DFT results

According to HSE06, SnHg2Cs2Br4 in I4/mmm has a calculated VBM–CBM gap of 0.00 eV.